Calculated properties

* SnLa2MgO6 (R-3, #148), +2.4% uniaxial strain along [0001]: HISS lowest zone-centre optic mode frequency (negative when imaginary) -62.41 cm^-1
* indium β-alumina (Al11InO17), +2% biaxial strain in the (10-10) plane, other dimensions held: r²SCAN lowest zone-centre optic mode frequency (negative when imaginary) 35.11 cm^-1, mean high-frequency relative permittivity 3.069, directionally averaged long-wavelength refractive index 1.752
* cadmium oxide (R3m, #160): PET-OMat-S+D3(BJ) (machine-learned potential) lowest zone-centre optic mode frequency (negative when imaginary) 48.37 cm^-1
* Ni6Pt2FeMn3 (Pmm2, #25): MACE-MPA-0 (machine-learned potential) lowest zone-centre optic mode frequency (negative when imaginary) 80.20 cm^-1